Q: What does HISS give for tetragonal In2AlGaTe4 [I-42m, #121] (remark: without LO-TO splitting)?
A: The highest optical phonon frequency at Γ is 343 cm^-1.